Calculated properties

half-Heusler CuMgSb by r²SCAN => critical temperature for superconductivity with Coulomb parameter μ* = 0.10 0.00 K, critical temperature for superconductivity with Coulomb parameter μ* = 0.16 0.00 K
Na₈Ga₂O₇ (sodium gallium oxide) (No. 14), Mg atom occupying a Ga lattice site (Mg_Ga), site 4e at 0.19 0.72 0.15 by r2SCAN with HSE06 band edges (remark: further charges may be stable) => emission FWHM at 300 K for electron capture in charge state 0 0.60 eV
LaTaO₄ (lanthanum tantalum oxide) (No. 36), Ba atom occupying a La lattice site (Ba_La), 1 in 4 by HSE06 => calculated widest DOS gap near the Fermi level EF 3.407 eV, calculated ε(lowest unoccupied) − ε(highest occupied) 1.361 eV, cell spin magnetic moment 1 μ_B, maximum spin magnetic moment on a single atom 0.550 μ_B
O₉Se₂Ta₂ (No. 12) by r2SCAN+D4 (remark: without LO-TO splitting) => highest phonon wavenumber at q = 0 (without LO–TO splitting) 977 1/cm
intermetallic ScAu₆Zn₅ (No. 65) by r²SCAN => number of electrons in occupied 3d states per Sc atom 2.1, occupied Sc 3d band center relative to the Fermi level -2.84 eV, number of electrons in occupied 5d states per Au atom 9.7, occupied Au 5d band center relative to the Fermi level -5.16 eV, number of electrons in occupied 3d states per Zn atom 10, occupied Zn 3d band center relative to the Fermi level -7.89 eV
C₃H₅N₇O₅ (No. 4) by r2SCAN+rVV10 => formation energy relative to the convex hull 502 meV atom⁻¹, atomization energy per atom 4.34 eV/atom, calculated density 1.93 g/cc
ordered CdSi₀.₅Ge₀.₅P₁.₅Sb₀.₅ (No. 1) by PET-MAD-S 1.6+D3(BJ) (machine-learned potential) (remark: without LO-TO splitting) => highest phonon wavenumber at q = 0 (without LO–TO splitting) 454 1/cm
ordered InAs₀.₂₅P₀.₇₅ (No. 221), +2% uniaxial strain along [110] by HSE06 => lowest zone-center optical phonon frequency (negative if imaginary) 42.18 1/cm